cadmium telluride CdTe, P$_{Te}$–Ag$_{Cd}$ center | HSE06 (remark: the host may rearrange around P_Te(+1)) | binding energy (> 0 is attractive) for p-type limit, E$_F$ = E$_v$: 0.80 eV
potassium niobium fluoride K$_2$NbF$_7$ [P2$_1$/c, No. 14] | r2SCAN | pressure derivative of the band gap: 3.2 meV/GPa | calculated slope of E$_g$ versus the natural logarithm of volume: -0.09 eV | calculated a$_V$ (lowest direct gap): -0.09 eV | B: 27.6 GPa
V$_2$CrTe$_2$Se$_4$ [Pc, No. 7] | r2SCAN+rVV10 | shortest V–Se distance: 2.49 angstrom | shortest Cr–Te distance: 2.68 angstrom
lanthanum scandium oxide La$_3$ScO$_6$ [Amm2, No. 38], V$_{La}^{0}$ (site 2 of 2), 30 atoms per supercell | PBEsol | calculated largest energy gap near the Fermi level: 3.263 eV | calculated highest occupied to lowest unoccupied eigenvalue gap: 0.000 eV